compound, symmetry, system, functional, result
Sn2ClF5, I4mm, -, r2SCAN, electron effective mass 0.52 m₀
Ti5AgAl4, P4/mmm, -, r2SCAN, Ti 3d electron count per atom (filled states) 3.0; Ti 3d-band center vs. E_F (occupied states) -1.43 eV; Ag 4d electron count per atom (filled states) 9.7; Ag 4d-band center vs. E_F (occupied states) -5.27 eV; Al 3p electron count per atom (filled states) 2.4; Al 3p-band center vs. E_F (occupied states) -3.04 eV
NiZn on c-BN(001), -, -, r2SCAN, interfacial energy σ 4.63 J/m^2
Mg4CdTe5, P3m1, -, r2SCAN+rVV10 and r2SCAN, band center of the strongest IR absorption 242 cm⁻¹; intensity of the strongest infrared line 869 km/mol; sum of infrared (IR) band intensities 2359 km/mol; highest polar LO phonon frequency 289 cm⁻¹
LiTlS, P4/nmm, "Ni_Li defect, growth conditions giving the lowest defect formation energy", r2SCAN+rVV10 with HSE06 band edges, formation energy at the VBM for charge state +3 -0.45 eV; formation energy at the VBM for charge state +2 -0.97 eV; formation energy at the VBM for charge state +1 -0.66 eV; formation energy at the VBM for charge state 0 0.48 eV; formation energy at the VBM for charge state -1 1.97 eV
CaNi2Zn9, P6/mmm, -, r2SCAN, g(E_F) 0.40 per eV per atom
rock-salt lanthanum bismuthide (100)/cubic ScPtSb(110), -, -, r2SCAN+rVV10, closest atomic contact across the interface 2.93 Å; potential step due to the interface dipole -0.343 eV
thallium on zinc oxide (10-10), -, -, r2SCAN, interfacial energy σ 0.94 J/m^2
NaTbS2, R-3m, -, r2SCAN, B/G ratio 1.48; speed of longitudinal sound waves 4.57 km s⁻¹; sound velocity v_T (shear mode) 2.72 km s⁻¹; Debye velocity 3.02 km s⁻¹; Debye characteristic temperature 316 K; minimum phonon thermal conductivity 0.69 W m⁻¹ K⁻¹
(211) Fe2CoNi surface, Fm-3m, -, r2SCAN, WF 4.29 eV
CaAg2, Imma, -, r2SCAN, compression modulus 56 GPa
AuCu4Ag2In2, C2/m, -, vdW-DF-C09, calculated bandgap 0.00 eV
RbK2IrH6, Fm-3m, -, HSE06, calculated minimum direct band gap 4.72 eV; bandgap calculated with spin–orbit coupling (SOC) 4.35 eV; calculated spin-orbit-corrected direct band-gap energy 4.37 eV
Sr3Ca2Pd2, C2/m, -, r2SCAN, bare conduction-electron plasma energy E_p 2.36 eV; lowest principal unscreened plasma frequency 1.92 eV; lowest plasmon energy 6.19 eV; plasmonic figure of merit −ε′/ε″ at 633 nm 1.1; solar energy absorption of an opaque layer 37 %; visible light transmittance of a 10 nm film 54 %
C11H10N2O4, P-1, -, r2SCAN + spin-orbit coupling, energy separation of the spin-split valence bands 0.00 meV; spin-splitting coefficient α_VB 0.00 eV Å; spin-orbit-induced spin splitting in the conduction band 0.00 meV; CB spin-splitting coefficient α 0.00 eV Å
C10H16N2O2, P-1, P = 1.5 GPa, GW (G0W0 from PBEsol), calculated bandgap 5.05 eV